First-principles data

At the r²SCAN level, cubic CaGaF₆ in Fm3̄m shows a Ca-3d N(EF) per eV per Ca atom of 0.016, a Ga-4s N(EF) per eV per Ga atom of 0.00, a Ga-4p N(EF) per eV per Ga atom of 0.005 and a F-2p N(EF) per eV per F atom of 1.43.

According to r²SCAN, tetragonal ZrRh₂Ag in P4/mmm has a Zr-4d N(EF) per eV per Zr atom of 0.38, a Rh-4d N(EF) per eV per Rh atom of 1.07 and an Ag-4d N(EF) per eV per Ag atom of 0.22.

At the r²SCAN level, hexagonal Zr₄AuInN₂ in P6̄m2 shows a Zr-4d N(EF) per eV per Zr atom of 0.60, an Au-5d N(EF) per eV per Au atom of 0.11, an In-5s N(EF) per eV per In atom of 0.015, an In-5p N(EF) per eV per In atom of 0.16 and a N-2p N(EF) per eV per N atom of 0.078.

At the r2SCAN+rVV10 level, tetragonal BaMgBiSb in I4/mmm shows a Ba-5d N(EF) per eV per Ba atom of 0.27, a Bi-6s N(EF) per eV per Bi atom of 0.005, a Bi-6p N(EF) per eV per Bi atom of 0.34, a Sb-5s N(EF) per eV per Sb atom of 0.00 and a Sb-5p N(EF) per eV per Sb atom of 0.009.

At the r²SCAN level, HfOsAs in P-62m shows a Hf-5d N(EF) per eV per Hf atom of 0.76, an Os-5d N(EF) per eV per Os atom of 0.75, an As-4s N(EF) per eV per As atom of 0.046 and an As-4p N(EF) per eV per As atom of 0.17.

At the r²SCAN level, orthorhombic Sc₁₁Co₄Al₉ in Cmmm shows a Sc-3d N(EF) per eV per Sc atom of 0.53, a Co-3d N(EF) per eV per Co atom of 0.46 and an Al-3p N(EF) per eV per Al atom of 0.25.

According to r²SCAN, hexagonal V₃Se₄ in P6₃/m has a V-3d N(EF) per eV per V atom of 0.42 and a Se-4p N(EF) per eV per Se atom of 0.083.

According to r²SCAN, monoclinic Y₂Mg₂Co in C2/c has an Y-4d N(EF) per eV per Y atom of 0.95 and a Co-3d N(EF) per eV per Co atom of 0.41.

According to r2SCAN+rVV10, In5Bi3 in Cmmm has an In-5s N(EF) per eV per In atom of 0.13, an In-5p N(EF) per eV per In atom of 0.32, a Bi-6s N(EF) per eV per Bi atom of 0.038 and a Bi-6p N(EF) per eV per Bi atom of 0.61.

At the r²SCAN level, tetragonal NdRuSi in P4/nmm shows a Nd-5d N(EF) per eV per Nd atom of 1.04, a Ru-4d N(EF) per eV per Ru atom of 0.53 and a Si-3p N(EF) per eV per Si atom of 0.29.

According to r2SCAN+rVV10, AgHg2InS4 in Cm has an Ag-4d N(EF) per eV per Ag atom of 0.007, a Hg-5d N(EF) per eV per Hg atom of 0.00, an In-5s N(EF) per eV per In atom of 0.00, an In-5p N(EF) per eV per In atom of 0.00 and a S-3p N(EF) per eV per S atom of 0.004.

At the r²SCAN level, La2NiPt3P4 in P-4m2 shows a La-5d N(EF) per eV per La atom of 0.22, a La-4f N(EF) per eV per La atom of 0.064, a Ni-3d N(EF) per eV per Ni atom of 0.66, a Pt-5d N(EF) per eV per Pt atom of 0.21 and a P-3p N(EF) per eV per P atom of 0.23.